Computed values

RuRhAl (#156) by MACE-MPA-0 (machine-learned potential) → unit cell volume 42.20 Å³, number of formula units Z 1
Rb₂Sr₃Si₄Te₄O₂₄ (#148) by r²SCAN+rVV10 → unit cell volume (hexagonal axes, 111 atoms) 1462 Å³
B₂NSb (#160) by LDA → unit cell volume (hexagonal axes) 279.3 Å³, number of atoms in the cell 24, volume per atom 11.64 Å³
WC-type CrC (P-6m2) by PBEsol → unit cell volume (2 atoms) 16.09 Å³
Ga₅PAs₂Sb₂ (#44) by SevenNet-l3i5 (machine-learned potential) → unit cell volume 503.4 Å³, number of formula units Z 2
Ba₂CdGeO₅ (#25) by r2SCAN → unit cell volume (9 atoms) 151.9 Å³
SnCuPF (P4/mmm) by CHGNet 0.3.0 (machine-learned potential) → unit cell volume (Z = 1) 72.62 Å³
CaBaO4 (P21/c) by PBEsol → unit cell volume 177.1 Å³, number of formula units Z 2
Hf4NiSn (P4/mcc) by SevenNet-0 (machine-learned potential) → unit cell volume 245.8 Å³, number of formula units Z 2, volume per atom 20.48 Å³
Cd₂SSe (#115) by RPBE → unit cell volume 115.2 Å³, number of formula units Z 1
TaSi₃C₂Ge₂ (#6) by r2SCAN → unit cell volume 124.8 Å³, number of atoms in the cell 8
AuPd (I41/amd) by LAK → unit cell volume (Z = 4) 141.8 Å³